Computed values

r²SCAN predicts that InPd2Zr2P [I-42d, no. 122] ((100)-plane biaxial strain: +0.75%) has a median optical transition energy of 2.657 eV, a ΔE vs. the undeformed cell of 1.217 meV per atom and a half-trace of the in-plane stress tensor (compression negative) of 1.318 GPa.
rev-vdW-DF2 gives Al4S2Se3Te [Pm, no. 6] a median optical transition energy of 4.850 eV.
OFR2 gives H4GeNCl3 [R3, no. 146] a median optical transition energy of 7.418 eV.
GGA-PBEsol gives BiZnMgSbN4 [Pc, no. 7] a median optical transition energy of 4.125 eV.
mTASK gives BaGa2B2O7 [R32] a median optical transition energy of 14.72 eV.
r²SCAN gives Ga3InPSb3 [Amm2, no. 38] ((100)-plane biaxial strain: -1.5%) a median optical transition energy of 3.559 eV, a ΔE vs. the undeformed cell of 5.029 meV per atom and a half-trace of the in-plane stress tensor (compression negative) of -1.885 GPa.
r²SCAN gives AgCa2LiCl6 [R3, no. 146] (1 GPa) a median optical transition energy of 9.784 eV.
GGA-PBEsol gives PbSrH2O2ClBr [P3m1, no. 156] (periodic 2/2 multilayer) a median optical transition energy of 7.038 eV.
N12-SX predicts that MgBeGe2P4 [C2] has a median optical transition energy of 5.425 eV.
HSE06+BSE predicts that Ta2Mg2O7 [C2/m, no. 12] has a median optical transition energy of 8.984 eV.
rev-vdW-DF2 gives LaBiO2IBr [Imm2] a median optical transition energy of 5.380 eV and a mixing energy relative to LaBiO2I2 and LaBiO2Br2 in the P4mm structure of 9.652 meV per atom.
TPSS gives Bi2Ca2KCs [P4mm, no. 99] a median optical transition energy of 3.098 eV.
r²SCAN gives AlB2N2P [P3m1, no. 156] a median optical transition energy of 8.013 eV.
rSCAN predicts that argyrodite Li6PO5Cl has a median optical transition energy of 11.64 eV.
r²SCANh predicts that Ru2SrS6 [P-31m, no. 162] has a median optical transition energy of 3.312 eV.
r²SCAN+rVV10 gives epsilon-MoO3 ((001)-plane biaxial strain: -1.5%) a median optical transition energy of 5.888 eV, a ΔE vs. the undeformed cell of 4.718 meV per atom and a half-trace of the in-plane stress tensor (compression negative) of -4.081 GPa.
r²SCAN+D3(BJ) gives CN2OSe2 [P2_12_12_1, no. 19] a median optical transition energy of 5.582 eV.
GGA-PBEsol predicts that substitutional P on the Ga site (P_Ga) in delafossite GaCuO2 (dopant: P, 14.3%) has a median optical transition energy of 4.428 eV.
M08-SO predicts that TiSnO3 [R-3c, no. 167] has a median optical transition energy of 9.262 eV.